{"compound": "C10H10N2", "space_group": "No. 4", "method": "r2SCAN+rVV10", "computed least direct gap [eV]": 3.07}
{"compound": "Ti5C2N", "space_group": "No. 166", "method": "r²SCAN", "computed band gap [eV]": 0.0}
{"compound": "Ba3SrMg4F16", "space_group": "No. 8", "system": "at T = 300 K", "method": "r²SCAN", "lattice thermal conductivity [W/(m K)]": 1.3, "isotopically pure lattice thermal conductivity [W/(m K)]": 1.3, "lattice thermal conductivity in 100 nm grains [W/(m K)]": 1.1, "lattice thermal diffusivity [mm²/s]": 0.50, "isochoric heat capacity [MJ/(m³ K)]": 2.52, "heat capacity weighted anharmonic linewidth percent of frequency": 8.0}
{"compound": "Bi-doped type-B CoSi2/Si(111) interface (Bi on Si site)", "system": "1.95×10¹⁴ atoms/cm²", "method": "HSE", "remark": "an idealized interface; the same calculation in r2SCAN failed its lab check", "shift of the electron barrier (doped less clean) [eV]": -0.34}
{"compound": "MgGa2Se2STe", "space_group": "P1", "method": "HSE", "remark": "doubtful: it includes the strain energy of another functional's geometry", "energy of mixing from MgGa2Se3Te and MgGa2S3Te in the P1 structure [meV/atom]": 2.906}
{"compound": "SnGePb", "space_group": "P3m1", "method": "GGA-PBEsol", "density [g/cm³]": 6.808, "mean distance to the nearest neighbour [Å]": 2.720, "lattice constant a [Å]": 4.453, "lattice constant c [Å]": 22.64, "mean distance from the Pb site to its 4 nearest neighbours [Å]": 2.861}
{"compound": "TaW5", "space_group": "No. 65", "method": "PBEsol+SOC", "density of states within about 0.2 eV of the Fermi level [states/eV per atom]": 0.378}
{"compound": "NbP(001)/Pd(111) interface", "method": "r2SCAN+rVV10", "shortest distance across [Å]": 2.55}
{"compound": "C54 TiGe2", "system": "uniaxially strained by -0.5% along [001]", "method": "DFT-LDA", "lowest optical phonon at the zone centre (negative if imaginary) [cm⁻¹]": 92.17}
{"compound": "amorphous 70TeO2-19WO3-7Na2O-4Nb2O5 (mol%)", "method": "r2SCAN+rVV10", "remark": "a learned potential made the glass", "harmonic heat capacity (500 K) [J/(g K)]": 0.438, "harmonic heat capacity (600 K) [J/(g K)]": 0.452}
{"compound": "TaB2", "space_group": "I41/amd", "method": "r²SCAN", "resistivity times mean free path along worst axis [×10⁻¹⁶ Ω m²]": 6.88}
{"compound": "MnTeO3", "space_group": "No. 62", "system": "at T = 300 K", "method": "r2SCAN+U", "frequency below which heat is carried in 100 nm grains (50%) [cm-1]": 63, "frequency below which heat is carried in 100 nm grains (90%) [cm-1]": 267}
{"compound": "Y3BiO3", "space_group": "No. 12", "system": "electrons", "method": "r2SCAN+SOC", "remark": "The undoped crystal's own electrons and holes change the coefficient by 10 μV/K or more up to 10¹⁹ per cm³ at 600 K and up to 10²⁰ at 900 K, and the second set's often at heavier doping and lower temperature too. Those values, of which some even have their sign reversed, hang on the gap, and on giving electrons and holes the same relaxation time. r2SCAN usually makes a gap too narrow. HSE06 gives these bands a gap of 0.70 eV", "Seebeck coefficient at 900 K (doping 1e+18 per cm³) [μV/K]": 281, "Seebeck coefficient at 900 K (doping 1e+19 per cm³) [μV/K]": 257, "Seebeck coefficient at 900 K (doping 1e+20 per cm³) [μV/K]": -119, "Seebeck coefficient at 900 K (doping 1e+21 per cm³) [μV/K]": -167}
{"compound": "L21 ScAu2In(110) surface", "method": "r²SCAN", "work function [eV]": 4.2}
{"compound": "SrSnO3", "space_group": "No. 74", "method": "r²SCAN", "mean electron mass [electron masses]": 0.34}
{"compound": "doubly ordered perovskite NaHoNiWO6", "method": "r2SCAN+U", "quadrupole coupling size (Ni) [MHz]": 4.10, "highest NQR line (Ni) [MHz]": 2.17, "field gradient Vzz (W) [×10²¹ V/m²]": 6.34, "field gradient's asymmetry (W)": 0.81}